DFT results

| Crystal | Symmetry | Functional | Remark | Result |
|---|---|---|---|---|
| ordered Zr<sub>0.5</sub>Ti<sub>0.5</sub>Ta<sub>5</sub> | C2/m | r2SCAN meta-GGA | - | cell volume V 439.4 Å³; number of atoms in the cell 24 |
| Pd<sub>2</sub>Au<sub>5</sub>Hg<sub>2</sub> | C2/m | DFT (PBEsol) | - | cell volume V (Z = 2) 307.9 Å³ |
| Cs6OBr4 | R-3c | DFT (PBEsol) | - | unit cell volume (hexagonal axes, Z = 6) 2745 Å³ |
| Hg<sub>2</sub>Mo<sub>3</sub>Te<sub>3</sub> | Cmcm | r2SCAN+rVV10 | - | cell volume V (32 atoms) 867.2 Å³; volume per atom 27.10 Å³ |
| TaSbO<sub>5</sub> | Cc | MACE-MPA-0 (machine-learned potential) | - | cell volume V (28 atoms) 342.1 Å³; volume per atom 12.22 Å³ |
| RhPt<sub>2</sub>Ga<sub>2</sub> | Cmmm | DFT (PBEsol) | - | volume of the unit cell (Z = 2) 145.9 Å³ |
| B<sub>5</sub>N<sub>2</sub>As<sub>3</sub> | R3m | SevenNet-0 (machine-learned potential) | doubtful: it relaxed to a cell whose proportions differ from the given one's by over 8% | unit cell volume (hexagonal axes) 310.7 Å³; number of formula units Z 3 |
| Al<sub>2</sub>TeSe | P6<sub>3</sub>mc | DFT-LDA | - | unit cell volume 216.4 Å³; number of formula units Z 2; volume per atom 27.06 Å³ |
| Ca<sub>3</sub>ZnN<sub>2</sub>O | P4/mmm | WC | - | volume of the unit cell 105.3 Å³; number of formula units Z 1 |
| Hf<sub>7</sub>Rh<sub>2</sub>B<sub>11</sub> | Cmcm | r2SCAN meta-GGA | - | unit cell volume (80 atoms) 887.2 Å³ |
| Ni2MnGa | Fm-3m | PET-OMat-S (machine-learned potential) | - | unit cell volume (16 atoms) 193.9 Å³ |
| La3CrN5 | I4/mcm | r2SCAN meta-GGA | - | volume of the unit cell (36 atoms) 531.4 Å³; volume per atom 14.76 Å³ |
| CdGa<sub>2</sub>SnAs<sub>4</sub> | I-42m | r2SCAN meta-GGA | - | conventional cell volume 407.0 Å³; number of formula units Z 2; volume per atom 25.44 Å³ |
| Tl2Hg3Ge2Se8 | P222 | r2SCAN+rVV10 | - | unit cell volume 419.4 Å³; number of formula units Z 1 |
| double perovskite La<sub>2</sub>MgTiO<sub>6</sub> | - | DFT (PBE) | - | cell volume V 250.0 Å³; number of atoms in the cell 20 |
| Ir<sub>2</sub>Ga<sub>2</sub>Al | Immm | r2SCAN meta-GGA | - | unit cell volume (Z = 2) 140.1 Å³; volume per atom 14.01 Å³ |
| TaV<sub>2</sub>Ga | P4/mmm | PET-OMAD-S (machine-learned potential) | - | cell volume V (Z = 1) 58.05 Å³ |
| ZrAuGe<sub>2</sub> | P4/nmm | SevenNet-l3i5 (machine-learned potential) | - | unit cell volume (Z = 2) 147.2 Å³; volume per atom 18.40 Å³ |
| Y<sub>6</sub>As<sub>2</sub>Sb<sub>3</sub>Bi | C2/m | DFT (PBEsol) | - | unit cell volume 653.3 Å³; number of formula units Z 2 |
| Tl<sub>3</sub>YSn<sub>2</sub>Se<sub>6</sub> | C2/m | r2SCAN+rVV10 | - | unit cell volume 669.6 Å³; number of formula units Z 2; volume per atom 27.90 Å³ |
| Rb<sub>6</sub>OSe<sub>2</sub> | P-3 | r2SCAN+rVV10 | - | unit-cell volume (Z = 1) 290.5 Å³ |
| YMn2Co2 | I4/mmm | DFT (PBEsol) | doubtful | unit-cell volume 145.2 Å³; number of atoms in the cell 10 |
| HfZr<sub>3</sub>Ge<sub>2</sub>N<sub>2</sub> | P3m1 | r2SCAN meta-GGA | - | volume of the conventional unit cell 125.5 Å³; number of atoms in the cell 8 |
| AgSnBi | P-43m | r2SCAN meta-GGA | - | volume of the unit cell 328.5 Å³; number of formula units Z 4 |
| LaRuIrGa<sub>2</sub> | I-4m2 | SOGGA | - | cell volume V 181.7 Å³; number of atoms in the cell 10 |
| CuInSiTe4 | I-4 | r2SCAN meta-GGA | - | cell volume V (14 atoms) 443.2 Å³; volume per atom 31.66 Å³ |
| LaNO<sub>4</sub> | I4<sub>1</sub>/amd | MACE-MPA-0 (machine-learned potential) | - | unit cell volume 304.5 Å³; number of atoms in the cell 24 |
| In<sub>6</sub>GaNAs<sub>6</sub> | R3m | DFT (PBEsol) | - | unit cell volume (hexagonal axes) 1086 Å³; number of formula units Z 3; volume per atom 25.85 Å³ |
| NbO2 | P63/mmc | SCAN+rVV10 | - | conventional cell volume (Z = 4) 146.2 Å³; volume per atom 12.19 Å³ |
| Ru<sub>2</sub>CoNiAl<sub>4</sub> | P4mm | PET-OMat-S (machine-learned potential) | - | unit cell volume 102.1 Å³; number of formula units Z 1 |
| La<sub>2</sub>InCd | P4/mmm | PET-MAD-S 1.6 (machine-learned potential) | - | unit-cell volume 120.8 Å³; number of atoms in the cell 4; volume per atom 30.20 Å³ |
| RbCl<sub>2</sub> | I4/mmm | rev-vdW-DF2 | - | unit-cell volume 407.6 Å³; number of atoms in the cell 12; volume per atom 33.97 Å³ |